First-principles data

CeCl3·7H2O (P-1)
functional: r2SCAN+rVV10
other spins edge below the valence band top: 3.05 eV
other spins edge above the conduction band bottom: 0.87 eV

In$_{2}$Bi$_{2}$Se$_{5}$ (P$\bar{3}$m1)
functional: HSE06 + spin-orbit coupling
undoped conductivity over relaxation time (300 K): 59 ×10¹⁸ per Ω m s
undoped conductivity over relaxation time (600 K): 62 ×10¹⁸ per Ω m s
undoped conductivity over relaxation time (900 K): 68 ×10¹⁸ per Ω m s

CsRbCd2Al2Te6 (C2/c)
functional: r²SCAN
theoretical band gap: 2.19 eV

Hf$_{3}$BN$_{2}$ (Immm)
functional: r²SCAN
shear modulus: 181 GPa
Young's modulus: 434 GPa